Simulation summary

orthorhombic Sn₂Cu₃Ag₃ [Pmm2] by DFT-LDA → cell volume (Z = 1) 124.6 Å³, volume per atom 15.58 Å³
rhombohedral Sc₆TeSe₁₂ [R-3] by r²SCAN → unit cell volume (hexagonal axes) 1394 Å³, number of formula units Z 3
K2LiNp2S6 [C2/m] by r²SCAN+rVV10 → unit-cell volume 593.8 Å³, number of atoms in the cell 22
monoclinic Ga₂Pd₈Mg [C2/m] by r²SCAN → volume of the conventional unit cell (22 atoms) 328.0 Å³
orthorhombic MgBi₂O₅ [Cmcm] by r²SCAN → volume of the unit cell 494.4 Å³, number of atoms in the cell 32
cubic vanadium monoselenide [Fm-3m] by WC (remark: not the ground state) → cell volume 142.0 Å³, number of atoms in the cell 8
orthorhombic Pd₃AgTa₆ [Amm2] by PET-OMAD-S (machine-learned potential) → conventional cell volume (Z = 2) 331.7 Å³, volume per atom 16.58 Å³
orthorhombic aluminium monoxide [Immm] by r²SCAN+D3(BJ)-ATM → cell volume (8 atoms) 99.30 Å³